Computed values

We ran r²SCAN on La2IrCuAs2O2 [P-4m2] (remark: metallic, and in good metals electrons carry most of the heat) and found that its K/G is 2.55, its speed of sound (longitudinal) is 4.21 km s⁻¹, its S-wave velocity V_S is 2.13 km s⁻¹, its Debye velocity is 2.39 km s⁻¹, its Debye temp. is 270 K and its amorphous limit of the lattice thermal conductivity is 0.68 W/m-K.
Experiment gives Ga2O3 (C2/m) a Debye temperature of 738 K. We ran r²SCAN on Ga2O3 [Ia-3] and found that its K/G is 2.24, its speed of sound (longitudinal) is 7.37 km s⁻¹, its S-wave velocity V_S is 3.90 km s⁻¹, its Debye velocity is 4.36 km s⁻¹, its Debye temp. is 603 K and its amorphous limit of the lattice thermal conductivity is 1.8 W/m-K.
When La8SnBi3Te4 [R-3m] is calculated with r²SCAN+rVV10 (remark: metallic, and in good metals electrons carry most of the heat), the K/G is 1.82, the speed of sound (longitudinal) is 3.70 km s⁻¹, the S-wave velocity V_S is 2.08 km s⁻¹, the Debye velocity is 2.32 km s⁻¹, the Debye temp. is 211 K and the amorphous limit of the lattice thermal conductivity is 0.41 W/m-K.
In the lab, NbO2 (tetragonal, I41/a) shows a longitudinal speed of sound of 7.877 km/s (298 K, Hill average from single-crystal constants, ultrasonic pulse), a transverse speed of sound of 4.041 km/s (296 K, Hill average from single-crystal constants, ultrasonic pulse) and a Debye temperature of 594.8 K (296 K, from elastic constants, Hill average of measured single-crystal constants). When NbO2 [P-1] is calculated with r²SCAN (remark: metallic, and in good metals electrons carry most of the heat), the K/G is 1.92, the speed of sound (longitudinal) is 6.58 km s⁻¹, the S-wave velocity V_S is 3.65 km s⁻¹, the Debye velocity is 4.06 km s⁻¹, the Debye temp. is 518 K and the amorphous limit of the lattice thermal conductivity is 1.4 W/m-K.
In experiments on CaCO3 (Pnma), the transverse speed of sound is 3.6 km/s (aragonite). In experiments on CaCO3 (calcite, R-3c), the longitudinal speed of sound is 6.647 km/s (298 K, Hill average of single-crystal stiffnesses, ultrasonic pulse) and the Debye temperature is 498.6 K (single crystal, 298 K, from elastic constants, Hill average from single-crystal elastic constants, ultrasonic pulse). When aragonite (CaCO3) is calculated with r²SCAN, the K/G is 2.00, the speed of sound (longitudinal) is 6.59 km s⁻¹, the S-wave velocity V_S is 3.61 km s⁻¹, the Debye velocity is 4.03 km s⁻¹, the Debye temp. is 536 K and the amorphous limit of the lattice thermal conductivity is 1.5 W/m-K.
When Sn3(PO4)F3 [R3] is calculated with r²SCAN, the K/G is 1.26, the speed of sound (longitudinal) is 2.90 km s⁻¹, the S-wave velocity V_S is 1.80 km s⁻¹, the Debye velocity is 1.99 km s⁻¹, the Debye temp. is 228 K and the amorphous limit of the lattice thermal conductivity is 0.54 W/m-K.
When filled skutterudite CaRu4As12 is calculated with r²SCAN (remark: metallic, and in good metals electrons carry most of the heat), the K/G is 1.82, the speed of sound (longitudinal) is 5.67 km s⁻¹, the S-wave velocity V_S is 3.19 km s⁻¹, the Debye velocity is 3.55 km s⁻¹, the Debye temp. is 401 K and the amorphous limit of the lattice thermal conductivity is 0.97 W/m-K.
When HfZrSe6 [Pm] is calculated with r²SCAN+rVV10, the K/G is 1.64, the speed of sound (longitudinal) is 3.28 km s⁻¹, the S-wave velocity V_S is 1.90 km s⁻¹, the Debye velocity is 2.11 km s⁻¹, the Debye temp. is 219 K and the amorphous limit of the lattice thermal conductivity is 0.48 W/m-K.
We ran r²SCAN+U on TlMnF4 [C2/c] and found that its K/G is 2.33, its speed of sound (longitudinal) is 3.11 km s⁻¹, its S-wave velocity V_S is 1.62 km s⁻¹, its Debye velocity is 1.82 km s⁻¹, its Debye temp. is 219 K and its amorphous limit of the lattice thermal conductivity is 0.58 W/m-K.
We ran r²SCAN on MgRhAu2 [P4/mmm] (remark: metallic, and in good metals electrons carry most of the heat) and found that its K/G is 2.75, its speed of sound (longitudinal) is 4.06 km s⁻¹, its S-wave velocity V_S is 2.01 km s⁻¹, its Debye velocity is 2.26 km s⁻¹, its Debye temp. is 266 K and its amorphous limit of the lattice thermal conductivity is 0.71 W/m-K.
We ran r²SCAN on Mg4Ag3Sn [R-3m] (remark: metallic, and in good metals electrons carry most of the heat) and found that its K/G is 3.35, its speed of sound (longitudinal) is 3.86 km s⁻¹, its S-wave velocity V_S is 1.79 km s⁻¹, its Debye velocity is 2.01 km s⁻¹, its Debye temp. is 223 K and its amorphous limit of the lattice thermal conductivity is 0.57 W/m-K.
When Sr2MgZn3Al4 [P-4m2] is calculated with r²SCAN (remark: metallic, and in good metals electrons carry most of the heat), the K/G is 1.59, the speed of sound (longitudinal) is 5.07 km s⁻¹, the S-wave velocity V_S is 2.96 km s⁻¹, the Debye velocity is 3.29 km s⁻¹, the Debye temp. is 351 K and the amorphous limit of the lattice thermal conductivity is 0.79 W/m-K.
We ran r²SCAN+rVV10 on AsTeS2 [P1] and found that its K/G is 1.59, its speed of sound (longitudinal) is 1.99 km s⁻¹, its S-wave velocity V_S is 1.16 km s⁻¹, its Debye velocity is 1.29 km s⁻¹, its Debye temp. is 125 K and its amorphous limit of the lattice thermal conductivity is 0.25 W/m-K.
When Ca7NbSi2N9 [P21/m] is calculated with r²SCAN, the K/G is 1.62, the speed of sound (longitudinal) is 7.54 km s⁻¹, the S-wave velocity V_S is 4.39 km s⁻¹, the Debye velocity is 4.87 km s⁻¹, the Debye temp. is 601 K and the amorphous limit of the lattice thermal conductivity is 1.6 W/m-K.
We ran r²SCAN on Ba2RhAu [P2_1/m] (remark: metallic, and in good metals electrons carry most of the heat) and found that its K/G is 2.46, its speed of sound (longitudinal) is 2.57 km s⁻¹, its S-wave velocity V_S is 1.32 km s⁻¹, its Debye velocity is 1.48 km s⁻¹, its Debye temp. is 141 K and its amorphous limit of the lattice thermal conductivity is 0.30 W/m-K.
We ran r²SCAN+rVV10 on C4H6N2O6 [P-1] and found that its K/G is 2.33, its speed of sound (longitudinal) is 4.14 km s⁻¹, its S-wave velocity V_S is 2.16 km s⁻¹, its Debye velocity is 2.42 km s⁻¹, its Debye temp. is 351 K and its amorphous limit of the lattice thermal conductivity is 1.1 W/m-K.